Simulation summary

DFT-LDA predicts that ordered GaTe0.5S0.5 (P2/m, no. 10) has a volume of the conventional unit cell (8 atoms) of 198.7 Å³.
HSE06 hybrid DFT predicts that Al1 H1 P1 Rb1 (P6_3mc, no. 186) has a conventional cell volume (Z = 2) of 174.2 Å³.